DFT results

compound, space group, method, DOS at EF [per eV per atom]
Ta2NbRu3, Pmma, r²SCAN, 0.51
PrNiO3, Pnma, r2SCAN+U, 0.12
ZnPd2PtO6, Cmmm, r²SCAN, 0.067
Pd2Cu2Au7, Immm, r²SCAN, 0.31
BaRh2As2, C2/c, r²SCAN, 0.44
Ti4CoPd3, P4/mmm, r²SCAN, 0.85
NiAuSn2, P-3m1, r²SCAN, 0.47
Ta2Ru3Zn, P4/mmm, r²SCAN, 0.27